{"compound": "Ta3Ru2P2", "space_group": "P4/mmm", "method": "DFT-r2SCAN", "unit-cell volume (Z = 1) [Å³]": 111.4, "volume per atom [Å³]": 15.92}
{"compound": "ScCu2Zn", "space_group": "P4/mmm", "method": "BEEF-vdW", "unit-cell volume (Z = 1) [Å³]": 62.00}
{"compound": "Cs2AuScCl6", "space_group": "P-3m1", "method": "PET-OMat-S (machine-learned potential)", "unit-cell volume (Z = 1) [Å³]": 316.3}
{"compound": "ScCu2InO4", "space_group": "P-3m1", "method": "DFT (LDA)", "unit-cell volume (Z = 1) [Å³]": 101.9}
{"compound": "In₂SeS", "space_group": "P3m1, no. 156", "method": "PBE+D3(BJ)", "unit-cell volume [Å³]": 221.7, "number of formula units Z": 2}
{"compound": "Y2InAlN4", "space_group": "P2/m", "method": "DFT-r2SCAN", "unit-cell volume [Å³]": 100.6, "number of atoms in the cell": 8}
{"compound": "Mn₂NBr", "space_group": "R3̄m, no. 166", "method": "DFT-PBEsol", "remark": "not the ground state", "unit-cell volume (hexagonal axes) [Å³]": 152.4, "number of formula units Z": 3, "volume per atom [Å³]": 12.70}
{"compound": "Fe₆Al₅Ge", "space_group": "Cmmm, no. 65", "method": "DFT-PBEsol", "unit-cell volume (24 atoms) [Å³]": 275.2, "volume per atom [Å³]": 11.47}